{"compound": "CrPt12", "space_group": "Im-3", "method": "r²SCAN", "remark": "not the ground state", "total magnetic moment [μB per formula unit]": 2.21}
{"compound": "Ba2YVO6 (barium yttrium vanadium oxide)", "space_group": "Cmc2_1", "method": "r²SCAN", "total magnetic moment [μB per formula unit]": 0.00}